Simulation summary

Within AMSET without the carriers' screening of phonons (r²SCAN's bands fitted to HSE06's, with spin-orbit coupling), rhombohedral BaCdPbP$_2$ (space group No. 166) (temperature: 600, bands: hse06, carriers: holes, doping: 19) is found to have a hole mobility at 600 K (AMSET) of 28 cm²/Vs, an AMSET-calculated p-type mobility at 600 K along the axis with the second-highest mobility of 24 cm²/Vs, a polar optical phonon (POP) fraction of intrinsic hole scattering at 600 K of 99 %, a 1/τ$_{POP}$ (holes, pure crystal, 600 K) of 103.0 per ps, an AMSET-calculated mobility at 600 K for a hole concentration of 10¹⁹ cm⁻³ of 25 cm²/Vs and an electrical conductivity σ computed with AMSET for 10¹⁹ cm⁻³ hole doping at 600 K of 40 S/cm.